Calculated properties

HISS gives Mn2N (P63/mmc) (at 6 GPa) a density of states within about 0.2 eV of the Fermi energy of 0.300 states/eV per atom. HSE06 gives SnBi$_{2}$S$_{4}$ (R-3m) a theoretical smallest valence-to-conduction band separation at the same k-point of 1.12 eV. r²SCAN predicts that ErBi2O4Br (P4/mmm, tetragonal) (at 300 K) has an intragranular κ$_{lat}$ along the a axis (grain size 100 nm) of 6.6 W m-1 K-1, an intragrain lattice thermal conductivity along b for a grain size of 100 nm of 6.6 W m-1 K-1 and a c-axis lattice thermal conductivity of a single 100 nm grain of 0.84 W m-1 K-1. HSE06 predicts that MoAg$_{3}$O$_{3}$F$_{3}$ (R3) has a theoretical band gap of 3.32 eV. r²SCAN predicts that TaRb$_{3}$O$_{4}$ (Pnma) has an electric field gradient V$_{zz}$ at Ta of -6.31 ×10²¹ V/m², an EFG asymmetry (Ta) of 0.73, an absolute value of the nuclear quadrupole coupling constant of tantalum of 484 MHz and a max. NQR freq. (Ta) of 97.8 MHz. GFN1-xTB (tight binding) predicts that zinc-blende AlAs (F-43m) (+1.2% shear strain between [001] and [110]) has a ΔE vs. the undeformed cell of 0.361 meV per atom and a shear stress τ of 0.453 GPa. r2SCAN+U predicts that K2NaCeCl6 (P21/c) has a VBM-referenced center of mass of the occupied Cl 3p partial DOS of -2.97 eV. r2SCAN+rVV10 predicts that amorphous Si71Ba29 oxide (remark: a learned potential made the glass) has a constant-volume specific heat (harmonic approximation, 500 K) of 0.634 J g⁻¹ K⁻¹ and a constant-volume specific heat (harmonic approximation, 600 K) of 0.669 J g⁻¹ K⁻¹. r2SCAN+rVV10 predicts that Pb$_{2}$PoS (R-3m) has a m* of holes parallel to the (001) plane of 0.15 m_0 and a hole effective mass along c of 0.18 m_0. optB86b-vdW gives TiNbNi (Ima2) a density of states within about 0.2 eV of the Fermi energy of 1.082 states/eV per atom. r²SCAN gives Mg7Pd2In2 (Immm) a product of resistivity and electron mean free path along the least favourable axis of 16.6 ×10⁻¹⁶ Ω m². HSE06 predicts that C on O's site next to Si on Hf's site in monoclinic HfO2 (P21/c) has a spin magnetic moment in the +4 charge state of 0 Bohr magnetons, a spin magnetic moment in the +3 charge state of 1 Bohr magnetons, a spin magnetic moment in the +2 charge state of 0 Bohr magnetons and a spin magnetic moment in the -2 charge state of 0 Bohr magnetons.